Calculated properties

With DFT (r2SCAN), we obtain for ordered PtSe0.25S0.75 (#121) a heat of formation of -0.50 eV/atom.
Calculations on C13H21Cl2FN2Pd (#2) with r2SCAN+rVV10 yield a heat of formation of -0.17 eV/atom.
Calculations on AgInSn (#12) with PET-OMat-S (machine-learned potential) (remark: doubtful: it relaxed to a cell whose proportions differ from the given one's by over 8%) yield a heat of formation of 0.04 eV/atom.
With mBEEF, we obtain for Ti3Au5 (P4/mmm) (remark: doubtful: it includes the strain energy of another functional's geometry) a heat of formation of -0.57 eV/atom.
Calculations on Y3Mg3ZnGa2 (#189) with DFT (r2SCAN) yield a heat of formation of -0.52 eV/atom.
Calculations on Zr6ZnGa (#200) with DFT (r2SCAN) yield a heat of formation of -0.23 eV/atom.
Calculations on C11H13N5O4S (P-1) with r2SCAN+rVV10 yield a heat of formation of -0.26 eV/atom.
Calculations on AlIn3Ga2As2P4 (#5) with DFT (r2SCAN) yield a heat of formation of -0.45 eV/atom.
Measurements on NbO2 (I41/a) find a formation enthalpy of -796.2 kJ/mol, or -2.751 eV/atom (298 K). With DFT (r2SCAN), we obtain for NbO2 (C2) a heat of formation of -2.69 eV/atom.
Calculations on ZrPtGe (#187) with TM yield a heat of formation of -1.01 eV/atom.
Calculations on CaPd3 (#221) with DFT (r2SCAN) yield a heat of formation of -0.53 eV/atom.
Calculations on Y6HfTiO2 (Pmma) (2 + 2 superlattice) with BEEF-vdW (remark: doubtful: it includes the strain energy of another functional's geometry) yield a heat of formation of -1.04 eV/atom.